r2SCAN run on CdZn3O4 (Pmn21), (100) surface, ending in O over 2 Zn, from the bulk band edges finished: surface electron affinity = 5.63 eV
r2SCAN run on CaSi(PO4)2 (11-2) (C2/m), O-terminated, with O beneath, from the bulk band edges finished: surface electron affinity = 1.75 eV
r2SCAN run on Bi2O2S (bismuth oxysulfide) (Pnnm), (100) surface, d_slab = 3.8 Å finished: surface electron affinity = 3.14 eV
HSE06 run on Te (R-3), (10-11) surface, ending in Te over Te, Te, Te and Te, from the bulk band edges finished: surface electron affinity = 4.15 eV [measured: Te (P3121): surface electron affinity 4.6 eV]
vdW-DF3-opt2 run on PbCd4Te5 (100) (Imm2), d_slab = 9.2 Å finished: surface electron affinity = 3.92 eV
HSE06 run on chalcopyrite GaAlAs2 (102), GaAlAs2-terminated, with GaAlAs2 beneath, from the bulk band edges finished: surface electron affinity = 3.49 eV
r2SCAN run on beta-Li3TaO4 (C2/c), (010) surface, ending in Li3O3 over TaO, from the bulk band edges finished: surface electron affinity = 1.41 eV
PBEsol run on LaTl5Te4 (110) (C2/m), d_slab = 8.9 Å finished: surface electron affinity = 3.41 eV
r2SCAN run on WTeO6 (01-12) (R-3), terminated by a half-occupied layer of O, with 2 O and WTe beneath, from the bulk band edges finished: surface electron affinity = 6.25 eV
r2SCAN run on SrSnSiS4 (P21/m), (10-1) surface, ending in Sr over S, from the bulk band edges finished: surface electron affinity = 2.84 eV
r2SCAN+rVV10 run on TlBiTe2 (thallium bismuth telluride) (R-3m), (10-11) surface, terminated by a half-occupied layer of Tl, with Te beneath, from the bulk band edges finished: surface electron affinity = 4.06 eV
r2SCAN run on α-lanthanum disulfide (001), LaS-terminated, with S beneath, from the bulk band edges finished: surface electron affinity = 3.44 eV
r2SCAN run on CuSO4 (copper sulfate) (Pnma), (011) surface, terminated by a half-occupied layer of CuO2, with O beneath, from the bulk band edges finished: surface electron affinity = 6.49 eV
r2SCAN run on La2IrO5 (121) (I4/m), O-terminated, with O and LaIrO beneath, from the bulk band edges finished: surface electron affinity = 4.34 eV
HSE06 run on C2H10CdCl4N2 (ethylenediammonium tetrachlorocadmate) (P2_1/c), (100) surface, terminated by a half-occupied layer of Cd, with Cl beneath, from the bulk band edges finished: surface electron affinity = 3.36 eV
HSE06 run on RbCuCl3 (rubidium copper trichloride) (C2/c), (100) surface, RbCl-terminated, with Cl beneath, from the bulk band edges finished: surface electron affinity = 4.01 eV